Simulation summary

With DFT (PBE), we obtain for Na4H3I (space group Pm-3m) a transverse speed of sound in a polycrystal of 2.421 km/s and an elastic Debye temperature of 280.4 K.
With DFT (PBEsol), we obtain for La2PTe (space group P4/mmm) a transverse speed of sound in a polycrystal of 2.497 km/s and an elastic Debye temperature of 267.3 K.
With DFT (PBE), we obtain for ordered Cs0.75Rb0.25Br (space group Pm-3m) a transverse speed of sound in a polycrystal of 1.254 km/s and an elastic Debye temperature of 113.8 K.
With PET-OMAD-S (machine-learned potential), we obtain for ordered Mg2Sn0.25Ge0.75 (space group Pm-3m) a transverse speed of sound in a polycrystal of 3.107 km/s and an elastic Debye temperature of 363.1 K.
Calculations on Ni3LiH4 (space group Pm-3m) with PET-OMAD-S (machine-learned potential) yield a transverse speed of sound in a polycrystal of 3.891 km/s and an elastic Debye temperature of 705.8 K.
Calculations on ordered Sc0.5In0.5N (space group P3m1) (under biaxial strain of -2% in the (0001) plane) with DFT (PBEsol) yield a transverse speed of sound in a polycrystal of 2.942 km/s and an elastic Debye temperature of 404.4 K.
Calculations on ordered Zn0.75Cd0.25S (space group P-43m) with PET-OMAD-S (machine-learned potential) yield a transverse speed of sound in a polycrystal of 2.542 km/s and an elastic Debye temperature of 309.7 K.
Calculations on Al3HfB8 (space group P6/mmm) with DFT (PBEsol) yield a transverse speed of sound in a polycrystal of 4.718 km/s and an elastic Debye temperature of 756.2 K.
Calculations on ordered AlP0.5Sb0.5 (space group P-4m2) with DFT (PBEsol) yield a transverse speed of sound in a polycrystal of 3.202 km/s and an elastic Debye temperature of 365.7 K.
With PET-OMAD-S (machine-learned potential), we obtain for Mg2CaC3N6 (space group C2/m) a transverse speed of sound in a polycrystal of 3.421 km/s and an elastic Debye temperature of 502.5 K.
With DFT (PBEsol), we obtain for ordered ZnS0.5Se0.5 (space group P-4m2) (under biaxial strain of -3% in the (001) plane) a transverse speed of sound in a polycrystal of 2.474 km/s and an elastic Debye temperature of 303.6 K.
Calculations on BiSc4Sb3 (space group Pm-3m) with PET-OMAD-S (machine-learned potential) yield a transverse speed of sound in a polycrystal of 2.392 km/s and an elastic Debye temperature of 271.6 K.
With DFT (PBEsol), we obtain for InAl3Sb4 (space group R3m) a transverse speed of sound in a polycrystal of 2.390 km/s and an elastic Debye temperature of 253.4 K.
With DFT (PBEsol), we obtain for ordered In0.75Ga0.25P (space group P-4m2) a transverse speed of sound in a polycrystal of 2.774 km/s and an elastic Debye temperature of 319.1 K.
Calculations on ordered Hf0.5Zr0.5N (space group P4/mmm) with PET-OMAD-S (machine-learned potential) yield a transverse speed of sound in a polycrystal of 3.691 km/s and an elastic Debye temperature of 540.1 K.
Calculations on GaIn2N3 (space group P-3m1) (under biaxial strain of +1% in the (0001) plane) with DFT (PBEsol) yield a transverse speed of sound in a polycrystal of 3.194 km/s and an elastic Debye temperature of 468.8 K.
With DFT (PBEsol), we obtain for ordered Ga0.5Al0.5P0.5Sb0.5 (space group Pmm2) a transverse speed of sound in a polycrystal of 2.958 km/s and an elastic Debye temperature of 338.2 K.
Experiment gives BAs (zincblende, F-43m) a Debye temperature of 800 K. Calculations on w-boron arsenide with DFT (PBE) yield a transverse speed of sound in a polycrystal of 4.981 km/s and an elastic Debye temperature of 675.8 K.
Calculations on TaTiC2 (space group P4/mmm) with PET-OMAD-S (machine-learned potential) yield a transverse speed of sound in a polycrystal of 4.125 km/s and an elastic Debye temperature of 623.1 K.
With MACE-MPA-0 (machine-learned potential), we obtain for Sn2Rh3La3Sb (space group Amm2) a transverse speed of sound in a polycrystal of 2.040 km/s and an elastic Debye temperature of 238.4 K.
Calculations on Na2K2H4Se3S (space group Cm) with PET-OMat-S+D3(BJ) (machine-learned potential) yield a transverse speed of sound in a polycrystal of 1.518 km/s and an elastic Debye temperature of 182.5 K.
As measured, ZnO (P63mc) has a transverse speed of sound of 2868 m/s, or 2.868 km/s (ceramic, conventionally sintered, extrapolated to zero porosity, ultrasonic velocity). As measured, ZnO (wurtzite, P63mc) has a Debye temperature of 416 K (calorimetric, low-temperature limit). With DFT (PBEsol), we obtain for B1 zinc(II) oxide a transverse speed of sound in a polycrystal of 3.163 km/s and an elastic Debye temperature of 494.4 K.
With PET-OMAD-S (machine-learned potential), we obtain for ordered Ba0.375Sr0.625 (space group I4/mmm) a transverse speed of sound in a polycrystal of 1.318 km/s and an elastic Debye temperature of 114.8 K.
Calculations on TiMoN2 (space group Imm2) (-0.8% biaxial strain in the (001) plane) with DFT (PBEsol) yield a transverse speed of sound in a polycrystal of 5.895 km/s and an elastic Debye temperature of 916.7 K.
With DFT (PBEsol), we obtain for AlBaGeH (space group P3m1) (under biaxial strain of -1% in the (0001) plane) a transverse speed of sound in a polycrystal of 2.905 km/s and an elastic Debye temperature of 349.1 K.
Experimentally, Cu2SnS3 (phase not stated) has a Debye temperature of 214 K. Calculations on dicopper tin trisulfide (Cu2SnS3) (space group Cm) (Cm ordering) with SevenNet-l3i5 (machine-learned potential) yield a transverse speed of sound in a polycrystal of 1.931 km/s and an elastic Debye temperature of 236.5 K.
Calculations on Zn2STe (space group P-4m2) (+3% biaxial strain in the (001) plane) with DFT (PBEsol) yield a transverse speed of sound in a polycrystal of 2.309 km/s and an elastic Debye temperature of 266.5 K.
Calculations on GaSrSiH (space group P3m1) (under biaxial strain of +1% in the (0001) plane) with DFT (PBEsol) yield a transverse speed of sound in a polycrystal of 3.228 km/s and an elastic Debye temperature of 401.8 K.
Calculations on ordered CaTe0.5S0.5 (space group P4/mmm) with PET-OMAD-S (machine-learned potential) yield a transverse speed of sound in a polycrystal of 2.878 km/s and an elastic Debye temperature of 316.5 K.
Calculations on PtNa2H4 (space group I4/mmm) (under biaxial strain of +1% in the (001) plane) with DFT (PBEsol) yield a transverse speed of sound in a polycrystal of 1.701 km/s and an elastic Debye temperature of 239.7 K.
Calculations on ordered Zn0.25Hg0.75Se (space group P-43m) with PET-OMAD-S (machine-learned potential) yield a transverse speed of sound in a polycrystal of 1.504 km/s and an elastic Debye temperature of 167.8 K.
Calculations on SnGaSrH (space group P3m1) (under uniaxial strain of +4.5% in the [0001] direction) with DFT (PBEsol) yield a transverse speed of sound in a polycrystal of 2.398 km/s and an elastic Debye temperature of 281.3 K.